First-principles data

Calculations on Ba3SrSb4O14 in Amm2 with MACE-MPA-0 (machine-learned potential) yield a θD from elastic constants of 360.2 K. Calculations on CaLaPd in I4mm with PBEsol yield a θD from elastic constants of 185.3 K. With PBEsol, we obtain for monoclinic aluminium niobate a θD from elastic constants of 623.1 K. With r2SCAN, we obtain for BaSrPb in P4/nmm, No. 129 a θD from elastic constants of 143.7 K. With PBEsol, we obtain for RbGdIn2I6 in R3 a θD from elastic constants of 65.41 K. With PET-OMat-S (machine-learned potential), we obtain for Hf3Ti6CN2 in C2/m a θD from elastic constants of 405.0 K. Calculations on CsLiHgSe2 in I-4m2 with PBEsol yield a θD from elastic constants of 170.4 K. Calculations on Co5In3 in Im-3m, No. 229 with PBEsol yield a θD from elastic constants of 349.1 K. Calculations on YCuS2 in P3m1, No. 156 with LDA yield a θD from elastic constants of 366.0 K. Calculations on VMo5 in Cmmm, No. 65 with PBEsol yield a θD from elastic constants of 467.4 K. Calculations on In3Ga2Sb5 in R3m, No. 160 with PBEsol yield a θD from elastic constants of 211.2 K. With PBEsol, we obtain for Ti3HfC3N in Amm2, No. 38 a θD from elastic constants of 786.2 K.